DFT results

Crystal, Space group, Case, Theory, Remark, Result
PtSnS4, C2/m, free carriers (electrons), HSE06 + spin-orbit coupling, -, absolute Seebeck coefficient S(T = 300 K) at doping level N = 1e+18 cm⁻³ -614 μV/K; absolute Seebeck coefficient S(T = 300 K) at doping level N = 1e+19 cm⁻³ -417 μV/K; absolute Seebeck coefficient S(T = 300 K) at doping level N = 1e+20 cm⁻³ -231 μV/K; absolute Seebeck coefficient S(T = 300 K) at doping level N = 1e+21 cm⁻³ -97 μV/K
Y3LuZr2P6, Amm2, -, PBEsol, doubtful: it relaxed to a cell whose proportions differ from the given one's by over 8%, longitudinal wave speed cL in a polycrystal 6.105 km/s; polycrystalline shear wave velocity 3.633 km/s; ΘD (elastic) 440.3 K
NH4V(HPO3)2, Cmc21, -, r²SCAN+U+rVV10 shifted to the HSE06 gap, -, na(589 nm) 1.73; RI at 589 nm (along b) 1.68; c-axis refractive index at 589 nm 1.64
Ba2Se2S, Cmc21, -, r2SCAN, -, crystallographic density Dx 4.811 g/cm3; mean nearest-neighbor separation 2.816 Å; cell parameter a 8.430 Å; lattice parameter b 9.101 Å; c-axis lattice parameter 8.361 Å; mean nearest-neighbor distance dNN(Se) 2.793 Å
NaVTeO6, P-31c, -, r2SCAN, -, mh* (ab plane) 4.9 m_e; c-axis hole effective mass 6.0 m_e
strontium cobalt tungstate, P21/c, at 600 kelvin, r²SCAN+U, -, median phonon MFP for thermal transport 9.1 nm; thermal-conductivity-weighted median phonon group velocity 2.7 km/s; median τph (heat carriers) 3.3 ps
Sr2LaAl2O7, I4/mmm, -, r2SCAN, -, minimum aluminum–oxygen bond distance d_min 1.89 Å; minimum strontium–oxygen bond distance d_min 2.50 Å; minimum lanthanum–oxygen bond distance d_min 2.64 Å
TlGa2UBr8, P2/m, -, HSE06, -, calculated smallest direct gap 0.83 eV
Ge2N2O, Cm, "substitutional Li on the Ge site (Li_Ge), on 1 of 12 sublattice sites", HSE06, -, calculated maximum gap around the Fermi energy 1.792 eV; calculated gap between the highest occupied and lowest unoccupied levels 1.737 eV; net μ_spin per cell 3 μB; maximum site-projected spin moment 0.698 μB
SrNiPd2In4, R-3m, -, r2SCAN, -, L* (CIELAB colour) 77; CIELAB a* 1; colour coordinate b* 6; CIELAB chroma C* 7
Y3ScIn4N8, Cm, "neutral N vacancy defect (v_N) (next to 4 In and 2 Y), pure-element reservoirs, 32-atom supercell", HSE06, doubtful: it includes the strain energy of another functional's geometry, E_f 2.3 eV
ScMoF6, Fm-3m, -, HSE06, -, calculated energy band gap 3.9 eV
Pd8AuBi2, Imm2, -, r2SCAN, -, resistivity–mean free path product along the worst axis 20.2 ×10⁻¹⁶ Ω m²
Mg2Fe3Sn, R-3m, -, r2SCAN, -, principal EFG component Vzz at the Mg site -0.52 ×10²¹ V/m²; asymmetry parameter of the electric field gradient at Mg 0.00; Mg quadrupolar coupling magnitude 2.48 MHz; highest pure quadrupole resonance frequency of magnesium 0.744 MHz; principal EFG component Vzz at the Fe site -8.23 ×10²¹ V/m²; asymmetry parameter of the electric field gradient at Fe 0.19
Ge5Si2C, Cmm2, "B substituting for C, 1 in 4", PET-OMAD-S (machine-learned potential), -, substitution energy E_sub -1.2 eV
YPtGa3, I4mm, -, r2SCAN, -, plasma frequency 5.20 eV; rms Fermi velocity ⟨v_F²⟩^(1/2) 7.22 ×10⁵ m/s; ρλ 13.5 ×10⁻¹⁶ Ω m²; lowest plasma frequency ωp 5.00 eV; plasma frequency along the direction where it is highest 5.30 eV; ρλ product along the best axis 13.0 ×10⁻¹⁶ Ω m²